DFT results

LiAgTe (space group F$\bar{4}$3m) / PBEsol / unit-cell volume (12 atoms) 275.0 Å³